## Au2La3N (#63)
r²SCAN results
spectral width of the hyperbolic regime: 0.00 eV
⟨ε2^inter⟩ (800–2500 nm): 32

## BeSnP2 (I-42d), carriers: electrons
PBEsol, with HSE06's band energies results
percentage of n-type resistivity due to acoustic-phonon scattering, rounded to the nearest 5%: 90 %
n-type density-of-states effective mass from HSE06 bands: 0.88 mₑ